Values from experiment

compound & method & Sommerfeld coefficient [mJ/(mol K²)] \\
\hline
Pb & experiment & 2.96 \\